Task: estimate the GW (G₀W₀@PBE) result for argutite (GeO2) (uniaxially strained by +1% along [100]).
Answer: calculated band gap 3.60 eV
As measured, unstrained GeO2 (rutile, P42/mnm) has a band gap of 4.68 eV.

Task: estimate the HSE06+D3(BJ) result for MgCdSn4O6 (space group #6) (+2% equibiaxial strain in (001)).
Answer: calculated band gap 0.96 eV